- Na$_3$AlP$_2$O$_8$ (R3): PBEsol, of the electrons alone, at long wavelengths refractive index n 1.616, Δn 0.011
- Ca2BN2(N3) (C2/m): r²SCAN, of the electrons alone, at long wavelengths refractive index n 1.817, Δn 0.445
- PdPtP4 (P21/c): r²SCAN, of the electrons alone, at long wavelengths refractive index n 4.700, Δn 0.036
- ZrCs$_2$AsF$_3$ (P3m1): r²SCAN, of the electrons alone, at long wavelengths refractive index n 2.094, Δn 0.716
- CsSrF3 (Pm-3m): r²SCAN, of the electrons alone, at long wavelengths refractive index n 1.471, Δn 0.000
- LuCsO$_2$ (R3m): r²SCAN, of the electrons alone, at long wavelengths refractive index n 1.982, Δn 0.034
- NbON (C2/m): r²SCAN, of the electrons alone, at long wavelengths refractive index n 2.826, Δn 0.302
- AuCuS (Cmme): r²SCAN, of the electrons alone refractive index n 2.635, Δn 0.192
- TiPdSr$_2$O$_6$ (P$\bar{6}$2c): r²SCAN, of the electrons alone, at long wavelengths refractive index n 2.493, Δn 0.196
- CsGe$_3$NbO$_9$ (R32): r²SCAN, of the electrons alone, at long wavelengths refractive index n 1.680, Δn 0.015
- InAgS$_2$ (R$\bar{3}$m): r²SCAN, of the electrons alone, at long wavelengths refractive index n 3.076, Δn 0.006 [measured: InAgS2 (chalcopyrite, I-42d): refractive index 2.5]
- CaPb2F6 (Immm): r²SCAN, of the electrons alone, at long wavelengths refractive index n 1.697, Δn 0.014
- Li$_3$BN$_2$ (C2/m): LDA, of the electrons alone refractive index n 1.995, Δn 0.343
- TaRb$_3$O$_4$ (Cm): r²SCAN, of the electrons alone, at long wavelengths refractive index n 1.577, Δn 0.026
- CaNH (R3m): r²SCAN, of the electrons alone, at long wavelengths refractive index n 2.106, Δn 0.131
- ScLi$_4$TeBr$_5$ (C2/m): r²SCAN, of the electrons alone, at long wavelengths refractive index n 2.045, Δn 0.369